{"compound": "Zn₅S₃Se₂", "space_group": "R3m", "method": "DFT (PBE)", "volume of the conventional unit cell (hexagonal axes) [Å³]": 645.7, "number of formula units Z": 3}
{"compound": "Zn₂Sc₂S₅", "space_group": "C2/c", "method": "r2SCAN+rVV10", "conventional cell volume (36 atoms) [Å³]": 727.6, "volume per atom [Å³]": 20.21}
{"compound": "CaAu₆Zn₄", "space_group": "P6̄m2", "method": "DFT (r2SCAN)", "unit cell volume (Z = 1) [Å³]": 197.2, "volume per atom [Å³]": 17.93}
{"compound": "V₄MoWO₁₆", "space_group": "C2", "method": "PET-OMat-S (machine-learned potential)", "unit cell volume [Å³]": 593.0, "number of formula units Z": 2}
{"compound": "half-Heusler ScNiSb", "method": "SevenNet-0+D3(BJ) (machine-learned potential)", "cell volume (Z = 4) [Å³]": 220.0, "volume per atom [Å³]": 18.34}
{"compound": "Sr₂CoMoO₆", "space_group": "P2₁/c", "method": "r2SCAN+U", "volume of the unit cell [Å³]": 248.0, "number of atoms in the cell": 20}
{"compound": "Zr₂FeCo", "space_group": "P4/mmm", "method": "DFT (r2SCAN)", "unit-cell volume (Z = 1) [Å³]": 65.60}
{"compound": "Sr₂ScVO₆", "space_group": "Fm3̄m", "method": "DFT (r2SCAN)", "cell volume (Z = 4) [Å³]": 488.8}
{"compound": "Mg2SnO4", "space_group": "I-42d", "method": "DFT (PBEsol)", "unit cell volume (Z = 4) [Å³]": 369.6, "volume per atom [Å³]": 13.20}
{"compound": "La₂PtSi₃", "space_group": "Fddd", "method": "DFT (r2SCAN)", "unit cell volume (96 atoms) [Å³]": 2116, "volume per atom [Å³]": 22.04}
{"compound": "pyrite-type platinum diarsenide", "method": "PET-OMAD-S (machine-learned potential)", "unit cell volume (Z = 4) [Å³]": 215.0, "volume per atom [Å³]": 17.92}
{"compound": "CeYAg₄In₂", "space_group": "P4/mmm", "method": "MACE-MPA-0 (machine-learned potential)", "volume of the conventional unit cell [Å³]": 179.0, "number of atoms in the cell": 8, "volume per atom [Å³]": 22.37}
{"compound": "TiMoInC", "space_group": "P63mc", "method": "DFT (PBEsol)", "unit-cell volume (Z = 2) [Å³]": 114.7}
{"compound": "Hf₂ZnN", "space_group": "R3̄m", "method": "vdW-DF-C09", "unit cell volume (hexagonal axes, 12 atoms) [Å³]": 181.6}
{"compound": "Mn₂Cu₄InSn", "space_group": "P4/mmm", "method": "DFT (r2SCAN)", "unit cell volume [Å³]": 118.2, "number of atoms in the cell": 8}
{"compound": "Sb4Te4I3Cl", "space_group": "Cm", "method": "rVV10", "volume of the conventional unit cell [Å³]": 875.5, "number of atoms in the cell": 24}